Li2CaS2 (space group #164) / HSE06+D3(BJ) / theoretical lowest direct band-gap energy E_dir 5.224 eV
CoSi2 on Ga2AsP(001) / DFT (r2SCAN) / interfacial energy γ 1.34 J m-2
Pt8Ni2Ta (space group #12) / DFT (r2SCAN) / Ta 5d PDOS per atom integrated over occupied states 3.8 / mean energy of the filled tantalum 5d states measured from the Fermi level -3.99 eV / Ni 3d PDOS per atom integrated over occupied states 8.7 / mean energy of the filled nickel 3d states measured from the Fermi level -2.02 eV / Pt 5d PDOS per atom integrated over occupied states 9.0 / mean energy of the filled platinum 5d states measured from the Fermi level -3.68 eV
C3H6LiO7P (space group P-1) / DFT (r2SCAN) / r2SCAN band gap without spin-orbit coupling 3.70 eV
NaSbBr4 (space group C2) / r²SCAN+rVV10 / E_hull 28 meV per atom / cohesion energy 2.66 eV/atom / crystal density 4.06 g/cc / energy of formation including the spin-orbit interaction -1.007 eV/atom
La2AgS4 (space group P21/c) / DFT (r2SCAN) / pressure coefficient of the band gap dE_g/dP -35.7 meV/GPa / theoretical dE_g/d ln V 2.38 eV / theoretical direct band gap deformation potential ∂E_g,dir/∂ln V 1.77 eV / inverse volume compressibility 66.5 GPa
Al2Ni2Si (space group #164) / DFT (r2SCAN) / absorption cross section per particle volume (C_abs/V) for a small sphere immersed in water, 400 to 700 nm 13 μm²/μm³ / absorption cross section per particle volume (C_abs/V) for a small sphere immersed in water, 700 to 1350 nm 7.8 μm²/μm³
Mn5CP2 (space group #55) / r²SCAN+rVV10 / volume per atom 11.2 A^3/atom